InTcHf2 in Fm-3m | r²SCAN | magnetization M: 0.00 μB/atom
NaMg3Al6Si6O18(BO3)3(OH)4 in R3m | r²SCAN | Mg quadrupolar coupling magnitude: 6.00 MHz | highest Mg NQR frequency: 1.79 MHz | electric field gradient V_zz at Al: 1.62 ×10²¹ V/m² | Al quadrupolar asymmetry parameter η_Q: 0.56 | Al quadrupolar coupling magnitude: 5.75 MHz | highest Al NQR frequency: 1.64 MHz
RhPt2Al2 in P-3m1 | HSE | calculated band gap: 0.00 eV
Pt4Sr3As4 in Immm | r²SCAN | ΔE_f: -0.98 eV atom⁻¹
Zr5Te6 in P-3m1, substitutional bismuth on the zirconium site (Bi_Zr) (site 2 of 4), 1 in 15 | LDA | density of states within about 0.4 eV of the Fermi energy: 0.637 states/eV per atom
La2Ga3AlN6 in P1 | HSE | calculated minimum direct band gap: 2.99 eV
Li4Ca3Si2N6 in C2/m, at 600 K | r²SCAN | median mean free path of heat carriers: 3.1 nm | median velocity of the phonons responsible for heat conduction: 3.6 km/s | median relaxation time of heat-carrying phonons: 0.96 ps
Sn3InAu4Ba2 in P-4m2 | r²SCAN | reflectance at 450 nm: 50 % | reflectance at 550 nm: 53 % | reflectance at 633 nm: 58 % | reflectance at 650 nm: 58 %
SnCoTi in Pnma, substitutional lead on the tin site (Pb_Sn), 1 in 8 | r²SCAN | ΔE_sub: 0.78 eV
RhSeF in P3m1, valence-band holes | HSE06 + SOC | largest ratio of power factor to scattering time at 300 K: 4.3 ×10¹⁰ W/(m K² s) | largest ratio of power factor to scattering time at 600 K: 11 ×10¹⁰ W/(m K² s) | largest ratio of power factor to scattering time at 900 K: 20 ×10¹⁰ W/(m K² s)
SrRaTe2 in R-3m | r2SCAN+rVV10 | formation energy relative to the convex hull: 16 meV per atom | atomization energy per atom: 4.16 eV atom⁻¹ | D_calc: 5.65 g cm⁻³ | ΔH_f (incl. SOC): -1.995 eV atom⁻¹
PtRbCsS2 in Imm2 | r2SCAN+rVV10 | formation energy relative to the convex hull: 10 meV per atom | atomization energy per atom: 3.88 eV atom⁻¹ | D_calc: 5.83 g cm⁻³ | ΔH_f (incl. SOC): -1.095 eV atom⁻¹
Pd5TlAs in P4/mmm | HSE | calculated SOC-corrected band gap: 0.00 eV
Y2Ni3PtSi4 in P-4m2 | r²SCAN | electric field gradient V_zz at Y: 2.49 ×10²¹ V/m² | Y quadrupolar asymmetry parameter η_Q: 0.11
NiWO4 in C2/m | r2SCAN+U | formation energy relative to the convex hull: 35 meV per atom | D_calc: 6.84 g cm⁻³
Ni2Co in Immm | r2SCAN + SOC | Co orbital moment for magnetization along the b axis: 0.077 μ_B | Ni orbital moment for magnetization along the b axis: 0.043 μ_B | orbital contribution to the Co magnetic moment with spins oriented along the c axis: 0.073 μ_B | orbital contribution to the Ni magnetic moment with spins oriented along the c axis: 0.038 μ_B